Simulation summary

[r2SCAN with HSE06 band edges] ordered Cd0.25Zn0.75Se (P-43m), cadmium-site erbium (ErCd), in the growth that favours it most: formation energy with Fermi level at valence band top (charge +1) = -0.26 eV, formation energy with Fermi level at valence band top (charge 0) = 1.82 eV
[r2SCAN+rVV10] B5Sc3Si (P-62m): density = 3.64 g/cm³, cohesive energy = 6.27 eV/atom, states at Fermi level = 0.264 per eV per atom
[r²SCAN] LaVO2(IO3)4·H2O (P2_1): mean electron mass = 26.00 electron masses
[r2SCAN+rVV10] Be2Cl6Cu (C2/c): distance to the next valence band of its spin = 0.00 eV
[r2SCAN + SOC] HfPtGe (Pnma), holes (remark: The undoped crystal's own electrons and holes change the coefficient by 10 μV/K or more up to 10²⁰ per cm³ at 300 K, up to 10²¹ at 600 K and up to 10²¹ at 900 K, and the second set's often at heavier doping and lower temperature too. Those values, of which some even have their sign reversed, hang on the overlap, and on giving electrons and holes the same relaxation time. HSE06 gives these bands no gap): Seebeck coefficient at 600 K (doping 1e+18 per cm³) = -17 μV/K, Seebeck coefficient at 600 K (doping 1e+19 per cm³) = -15 μV/K, Seebeck coefficient at 600 K (doping 1e+20 per cm³) = 11 μV/K, Seebeck coefficient at 600 K (doping 1e+21 per cm³) = 78 μV/K
[PBEsol+DMFT] Mo (molybdenum) (Fddd): largest lasting moment of a d shell in the paramagnet = 0.055 μB, largest instantaneous moment of a d shell = 1.756 μB, mass enhancement of the quasiparticles = 1.106
[an estimate of Ce³⁺'s light (r2SCAN+U ΔSCF and a learned potential's force constants, scaled to measurement)] Ba2CaO6Te (Fm-3m): estimated energy of Ce³⁺'s 5d-4f emission = 3.09 eV
[r2SCAN+U] CrCs3F7 (Pbam): mean Bader basin volume (Cs) = 34.5 Å³, mean Bader basin volume (Cr) = 6.3 Å³, mean Bader basin volume (F) = 15.5 Å³